DFT results

monoclinic Sc2Rh3Zn2 in C2/m, No. 12 was studied in r2SCAN, where its elastic modulus c44 equals 37.9 GPa, its elastic modulus c55 equals 45.2 GPa, its elastic modulus c66 equals 48.1 GPa, its elastic modulus c15 equals 27.9 GPa, its elastic modulus c25 equals 15.5 GPa and its elastic modulus c35 equals 18.5 GPa. Within r²SCAN+rVV10 with HSE06 band edges, substitutional Mn on the Sc site in orthorhombic Sc2TeSe2 in Immm, No. 71 is found to have an emission FWHM at 300 K for electron capture in charge state 0 of 0.31 eV. Nd3Au3Bi4 in I-43d was studied in r²SCAN+rVV10, where its elastic modulus c11 equals 127 GPa, its elastic modulus c12 equals 54.1 GPa and its elastic modulus c44 equals 42.4 GPa. Within r2SCAN, orthorhombic Ba2PtGe in Amm2, No. 38 is found to have a Vzz at the Ge nucleus of 2.24 ×10²¹ V/m², a Ge quadrupolar coupling magnitude of 10.6 MHz and a highest NQR transition frequency for Ge of 1.68 MHz. Within r²SCAN+rVV10, platinum(111) on a TiSi-terminated pentatitanium trisilicide (10−11) substrate (remark: this method failed its lab check) is found to have a separation work of 5.77 J/m^2 and a contact angle θ of 0 °. Within r²SCAN+SOC, Ba2TeSe2 in I4/mmm is found to have an intrinsic conductivity normalised by the relaxation time τ at 900 K of 0.0015 ×10¹⁸ per Ω m s. Within LDA, substitutional Sc on the Y site in cubic YRhZn4 in F-43m, No. 216 (1 in 4) (remark: doubtful: it includes the strain energy of another functional's geometry) is found to have an energy of substitution of -0.06 eV. Fm-3m Ag(100) on I4/mcm Hf2Si(001) was studied in r²SCAN+rVV10, where its ideal work of separation (W_sep) equals 3.27 J/m^2, its shortest nearest-neighbour distance across the interface equals 2.87 Å and its V_CPD equals -0.0386 eV. hexagonal TiMn2GaC2 in P63/mmc, No. 194 (double counting: fixed, bands: r2scan, kelvin: 600) was studied in r²SCAN+DMFT at 600 K with a fixed double counting, paramagnetic, where its DMFT spectral gap in the paramagnetic state equals 0.0 eV, its largest long-lived local moment of the paramagnet along a single axis from dynamical mean-field theory equals 1.00 μ_B and its largest DMFT instantaneous on-site magnetic moment (z component) equals 2.13 μ_B. Within r2SCAN, a neutral Co vacancy (next to 10 Co and 2 Ga) in cubic Co7Ga in Fm-3m, No. 225 (32-atom cell) is found to have a density of states within about 0.4 eV of the Fermi energy of 0.812 states/eV per atom, a near-EF spin polarization of -65.18 %, a total magnetic moment per cell of 46.73 μ_B and a max. atomic spin moment ms of 1.988 μ_B. tetragonal Mg8Pt in I4/mmm, No. 139 was studied in r2SCAN, where its N(EF) with SOC equals 0.32 per eV per atom and its cohesive energy including spin-orbit coupling equals 2.29 eV atom⁻¹. Within r2SCAN, the hexagonal Hf5NiSn3(10-10) surface in P63/mcm, No. 193 (remark: on (10−10), O next to Hf, H to Hf and Sn) is found to have an Ea(H2O* dissociation, r2SCAN) of 0.40 eV and a r2SCAN saddle-point energy for H2O dissociation of -0.535 eV. Within G0W0@r²SCAN, trigonal Ba8Nb7O24 in P-3m1, No. 164 (start: r²SCAN) is found to have a Z(EF) from r2SCAN-based G0W0 of 0.624, a G0W0/r2SCAN relative band narrowing at EF of -7 % and a G0W0 occupied bandwidth (r2SCAN starting point) of 0.77 eV. orthorhombic IrPt2Ni in Pmmm, No. 47 was studied in PBEsol, where its ΔEf equals 0.03 eV atom⁻¹. Within r2SCAN, monoclinic La11Y5O24 in C2, No. 5 (remark: signs depend on the cell's orientation) is found to have an e14 coefficient of 0.02 C/m², an e16 coefficient of 0.01 C/m², an e21 coefficient of 0.05 C/m², an e22 coefficient of 0.08 C/m², an e23 coefficient of 0.08 C/m² and an e25 coefficient of 0.01 C/m². Within HSE06, monoclinic Li3CrMo2O6 in C2/m, No. 12 (remark: not the ground state; doubtful) is found to have a calculated energy gap of 1.06 eV. cubic CuAl in Pm-3m, No. 221 was studied in r2SCAN, where its plasma energy ħω_p equals 7.30 eV, its square root of the mean-square Fermi velocity equals 9.93 ×10⁵ m/s and its resistivity–mean free path product (ρλ) equals 9.95 ×10⁻¹⁶ Ω m². rhombohedral CaBiO3 in R3, No. 146 was studied in HSE06+SOC, where its Seebeck coefficient S (undoped, DOS scattering, 900 K) equals -803 μV K⁻¹. Within r2SCAN, KAgO2 in C2/m is found to have a hole conductivity effective mass (directional harmonic mean) of 1.788 m_e. Within r²SCAN with HSE06 band edges, Be on Zr's site in ZrO2 in Pca21 (in the growth that favours it most) (remark: further charges may be stable) is found to have a midgap formation energy of 1.62 eV. Within r²SCAN+rVV10 shifted to the HSE06 gap, triclinic C7H8N2O3S in P-1, No. 2 is found to have a n(589 nm) at 20° from the a axis of 1.57, a refractive index at 589 nm at 29° to the c axis of 1.91 and a refractive index n at 49° from [010] (λ = 589 nm) of 1.96. LaTaNbIr2 in I-4m2 was studied in r2SCAN, where its lanthanum 5d occupation number per atom equals 2.2, its lanthanum 5d band centre (filled states only, Fermi level at zero) equals -2.39 eV, its lanthanum 4f occupation number per atom equals 0.2, its lanthanum 4f band centre (filled states only, Fermi level at zero) equals -2.07 eV, its tantalum 5d occupation number per atom equals 3.9 and its tantalum 5d band centre (filled states only, Fermi level at zero) equals -2.99 eV. Within r²SCAN with HSE06 band edges, substitutional Li on the Ca site in triclinic CaMgP2O7 in P-1, No. 2 (in the growth that favours it most) (remark: further charges may be stable) is found to have a formation energy in the 0 charge state with the Fermi level at the valence band maximum of 1.33 eV and a formation energy in the -1 charge state with the Fermi level at the valence band maximum of 3.16 eV. Within HSE06, trigonal TiBr2 in P-3m1, No. 164 is found to have a cell parameter a of 3.892 Å and a lattice parameter c of 7.114 Å. Experimentally, it has a = 3.629, c = 6.492 Å (CdI2 type). trigonal SrRu2O6 in P-31m, No. 162 was studied in r2SCAN, where its vibrational Helmholtz free energy at 50 K equals 67 meV atom⁻¹, its vibrational Helmholtz free energy at 100 K equals 65 meV atom⁻¹, its vibrational Helmholtz free energy at 200 K equals 55 meV atom⁻¹, its vibrational Helmholtz free energy at 298 K equals 39 meV atom⁻¹, its vibrational Helmholtz free energy at 600 K equals -48 meV atom⁻¹ and its vibrational Helmholtz free energy at 1000 K equals -219 meV atom⁻¹. scandium trialuminide (111) on a dimolybdenum carbide (101) substrate was studied in r²SCAN+rVV10, where its interfacial distance equals 1.72 Å. orthorhombic Pb3SnSe2S2 in Pmm2, No. 25 (1 + 1 superlattice) was studied in PBE0, where its calculated energy gap equals 1.43 eV. Within r2SCAN, tetragonal YAg2Si2 in I4/mmm, No. 139 is found to have an average volume per atom of 18.4 Å³ per atom. Within r²SCAN+rVV10, a titanium carbide (100) (Fm-3m)/yttrium disilicide (001) (I41/amd) stack is found to have an ideal work of separation (W_sep) of 2.25 J/m^2, a shortest nearest-neighbour distance across the interface of 1.81 Å and a V_CPD of 0.12 eV. tetragonal Zr2PtZn in P4/mmm, No. 123 was studied in r2SCAN, where its orbital-resolved DOS at EF for Zr 4d (eV⁻¹ per Zr atom) equals 1.03, its orbital-resolved DOS at EF for Pt 5d (eV⁻¹ per Pt atom) equals 0.38 and its orbital-resolved DOS at EF for Zn 3d (eV⁻¹ per Zn atom) equals 0.012. Within r2SCAN, tetragonal Li3Mg4Cu in P4/mmm, No. 123 is found to have a density of states at the Fermi level of 0.36 per eV per atom. tetragonal BiB2Se6 in P42/mnm, No. 136 was studied in r²SCAN+rVV10, where its average volume per atom equals 24.0 Å³ per atom.